At the r²SCAN level, Sr2AlOsO6 (space group Fm-3m) shows a magnetic moment of 0.00 μB per formula unit.
At the PBE level, Ag1 Cr4 In1 Se8 (space group F-43m) shows a magnetic moment of 11.98 μB per formula unit.
According to MVS, Co1 Ge1 Rh2 (space group I4/mmm) has a magnetic moment of 2.64 μB per formula unit.
At the HSE03 level, Fe1 Ni1 Pd2 (space group P4/mmm) shows a magnetic moment of 5.25 μB per formula unit.
At the r²SCAN level, Fe4 Ti1 Y1 (space group F-43m) (remark: doubtful) shows a magnetic moment of 6.67 μB per formula unit.
At the HSE06+D3 level, CuTe2I (space group P1) shows a magnetic moment of 0.00 μB per formula unit.
At the PBEsol level, Al3 Gd3 Ge2 Ni1 (space group P-62m) (remark: another spin order may be lower) shows a magnetic moment of 21.23 μB per formula unit.
At the r²SCAN level, LuSF (space group P4/nmm) shows a magnetic moment of 0.00 μB per formula unit.